{"formula": "BaCaCu2P2", "sg": "P-3m1", "xc": "r2SCAN meta-GGA", "quadrupole coupling size (Ca) [MHz]": 0.449, "highest NQR line (Ca) [MHz]": 0.096, "field gradient Vzz (Cu) [×10²¹ V/m²]": 11.6, "field gradient's asymmetry (Cu)": 0.00, "quadrupole coupling size (Cu) [MHz]": 61.7, "highest NQR line (Cu) [MHz]": 30.8}
{"formula": "Cr3FeAl4", "sg": "P4/mmm", "xc": "WC", "remark": "not the ground state", "density of states within about 0.2 eV of the Fermi level [states/eV per atom]": 0.746, "spin polarisation near the Fermi level [%]": -50.57, "largest spin moment on one atom [μB]": 2.521}
{"formula": "Tl2AgICl4", "sg": "P2/m", "xc": "r²SCAN+rVV10", "electron effective mass [electron masses]": 0.41}
{"formula": "ZrTe6Cl6", "sg": "Pbcm", "xc": "r²SCAN+rVV10 shifted to the HSE06 gap", "theoretical onset above band gap [eV]": 0.08, "onset of direct absorption at 10 per μm [eV]": 1.98, "direct absorption at 589 nm [per μm]": 17, "efficiency of an ideal solar cell 0.5 μm thick by direct absorption [%]": 23.5}
{"formula": "AcCrUO6", "sg": "P-31c", "xc": "r²SCAN+U", "volume [Å³ per atom]": 15.1}
{"formula": "WMo2Se2S4", "sg": "P3m1", "case": "negative charge carriers (e⁻)", "xc": "HSE06 with spin–orbit coupling", "Seebeck coefficient at 900 K (doping 1e+18 per cm³) [μV/K]": -572, "Seebeck coefficient at 900 K (doping 1e+19 per cm³) [μV/K]": -395, "Seebeck coefficient at 900 K (doping 1e+20 per cm³) [μV/K]": -202, "Seebeck coefficient at 900 K (doping 1e+21 per cm³) [μV/K]": -93}
{"formula": "Ba3OS2", "sg": "P-3m1", "case": "uniaxial strain ∥ [1-100]: +2.4%", "xc": "LAK", "energy relative to the unstrained cell [meV/atom]": 2.095, "uniaxial stress, positive in tension [GPa]": 1.037}
{"formula": "Al8As3Sb5", "sg": "R3m", "xc": "r2SCAN meta-GGA", "theoretical band gap [eV]": 0.91}
{"formula": "ScZr2Al2", "sg": "P4/mbm", "xc": "r2SCAN meta-GGA", "colour CIELAB (L*)": 71, "colour CIELAB (a*)": 1, "colour CIELAB (b*)": 4, "colour CIELAB (C*)": 4}
{"formula": "Y3Co2Si3", "sg": "Cmcm", "xc": "r2SCAN meta-GGA", "formation energy [eV per atom]": -0.73}
{"formula": "C14H10N2O4PtS4", "sg": "P-1", "xc": "r²SCAN+rVV10", "gap slope with pressure [meV/GPa]": 22.4, "theoretical gap slope with log volume [eV]": -0.36, "theoretical least direct gap slope with log volume [eV]": 0.08, "hydrostatic bulk modulus [GPa]": 16.2}
{"formula": "LaNi5Sn", "sg": "P63/mmc", "xc": "r2SCAN meta-GGA", "states at Fermi level with spin-orbit coupling [per eV per atom]": 0.70}
{"formula": "Zr2N2Se", "sg": "P63/mmc", "xc": "HSE06 hybrid DFT", "theoretical band gap [eV]": 1.14}
{"formula": "Sc3ZrZn2", "sg": "P4/mmm", "xc": "r2SCAN meta-GGA", "remark": "metallic, and in good metals electrons carry most of the heat", "bulk over shear modulus": 1.81, "longitudinal sound speed [km/s]": 5.25, "transverse sound speed [km/s]": 2.96, "mean sound speed [km/s]": 3.29, "Debye temperature [K]": 359, "minimum lattice thermal conductivity [W/(m K)]": 0.83}
{"formula": "Tl2Pb2OsO6", "sg": "C2/m", "xc": "r2SCAN meta-GGA", "sizes of spin moments (with spin-orbit coupling, Os) [μB]": 0.87, "net spin moment (with spin-orbit coupling) [μB per formula unit]": 1.87}
{"formula": "R-3m PdCoO2(0001) on P42/mnm MnF2(101)", "xc": "r²SCAN+rVV10", "shortest distance across [Å]": 2.08, "interface dipole [eV]": -0.24}